Task: estimate the r²SCAN+rVV10 result for UTlO3Cl (space group P21/m).
Answer: density-of-states mass of conduction electrons 23 m_e, effective conduction band density of states (300 K) 2.7e+21 per cm³, energy separation between the two lowest conduction bands 0.00 eV, hole effective mass 4.3 m_e, hole density-of-states effective mass 3.6 m_e and valence-band effective DOS at room temperature 1.7e+20 per cm³

Q: What does r²SCAN+rVV10 give for Zn2BaRb2S4 (space group C2/m)?
A: The density-of-states mass of conduction electrons is 0.32 m_e, the effective conduction band density of states (300 K) is 4.6e+18 per cm³, the energy separation between the two lowest conduction bands is 0.59 eV, the hole effective mass is 1.3 m_e, the hole density-of-states effective mass is 3.0 m_e and the valence-band effective DOS at room temperature is 1.3e+20 per cm³.

Q: What does r²SCAN give for MoAlAcO6 (space group P312)?
A: The density-of-states mass of conduction electrons is 1.4 m_e, the effective conduction band density of states (300 K) is 4.2e+19 per cm³, the energy separation between the two lowest conduction bands is 0.60 eV, the hole effective mass is 2.0 m_e, the hole density-of-states effective mass is 2.0 m_e and the valence-band effective DOS at room temperature is 7e+19 per cm³.

Q: What does r²SCAN+U+rVV10 give for Fe2GeI8 (space group C2/m)?
A: The density-of-states mass of conduction electrons is 7.0 m_e, the effective conduction band density of states (300 K) is 4.6e+20 per cm³, the splitting between the lowest CB and the next like-spin CB is 0.00 eV, the hole effective mass is 4.7 m_e, the hole density-of-states effective mass is 5.2 m_e and the valence-band effective DOS at room temperature is 3e+20 per cm³.

Task: estimate the r²SCAN result for Pb2O3 (space group Pmn21).
Answer: density-of-states mass of conduction electrons 0.28 m_e, effective conduction band density of states (300 K) 3.7e+18 per cm³, energy separation between the two lowest conduction bands 1.84 eV, hole effective mass 1.3 m_e, hole density-of-states effective mass 4.0 m_e and valence-band effective DOS at room temperature 2e+20 per cm³

Q: What does r²SCAN+U give for VTi2O6 (space group Pnnm)?
A: The density-of-states mass of conduction electrons is 4.3 m_e, the effective conduction band density of states (300 K) is 2.2e+20 per cm³, the splitting between the lowest CB and the next like-spin CB is 0.01 eV, the hole effective mass is 8.2 m_e, the hole density-of-states effective mass is 8.0 m_e and the valence-band effective DOS at room temperature is 5.7e+20 per cm³.

Task: estimate the r²SCAN result for NpCdRa2O6 (space group Fm-3m).
Answer: density-of-states mass of conduction electrons 18 m_e, effective conduction band density of states (300 K) 2e+21 per cm³, splitting between the lowest CB and the next like-spin CB 0.00 eV, hole density-of-states effective mass 31 m_e, valence-band effective DOS at room temperature 4.3e+21 per cm³ and energy offset ΔE to the next same-spin valence band 0.26 eV

Q: What does r²SCAN+rVV10 give for C16H12O2S2 (space group P21/c)?
A: The density-of-states mass of conduction electrons is 9.1 m_e, the effective conduction band density of states (300 K) is 6.9e+20 per cm³, the energy separation between the two lowest conduction bands is 0.00 eV, the hole effective mass is 6.2 m_e, the hole density-of-states effective mass is 6.9 m_e and the valence-band effective DOS at room temperature is 4.6e+20 per cm³.

Q: What does r²SCAN give for Al2Ra2O5 (space group Ima2)?
A: The density-of-states mass of conduction electrons is 0.36 m_e, the effective conduction band density of states (300 K) is 5.5e+18 per cm³, the energy separation between the two lowest conduction bands is 1.67 eV, the hole effective mass is 3.1 m_e, the hole density-of-states effective mass is 9.5 m_e and the valence-band effective DOS at room temperature is 7.3e+20 per cm³.

Q: What does r²SCAN give for NbRaF6 (space group C2/m)?
A: The density-of-states mass of conduction electrons is 6.7 m_e, the effective conduction band density of states (300 K) is 4.3e+20 per cm³, the splitting between the lowest CB and the next like-spin CB is 0.03 eV, the E_CBM(opposite spin) − E_CBM is 0.45 eV, the hole effective mass is 49 m_e and the hole density-of-states effective mass is 22 m_e.

Q: What does r²SCAN+rVV10 give for C26H34N2O4 (space group P-1)?
A: The density-of-states mass of conduction electrons is 17 m_e, the effective conduction band density of states (300 K) is 1.8e+21 per cm³, the energy separation between the two lowest conduction bands is 0.09 eV, the hole effective mass is 6.8 m_e, the hole density-of-states effective mass is 6.6 m_e and the valence-band effective DOS at room temperature is 4.2e+20 per cm³.

Q: What does r²SCAN+rVV10 give for Ac2CeCs3Te6 (space group C2/m)?
A: The density-of-states mass of conduction electrons is 15 m_e, the effective conduction band density of states (300 K) is 1.5e+21 per cm³, the splitting between the lowest CB and the next like-spin CB is 0.00 eV, the E_CBM(opposite spin) − E_CBM is 0.20 eV, the hole density-of-states effective mass is 17 m_e and the valence-band effective DOS at room temperature is 1.8e+21 per cm³.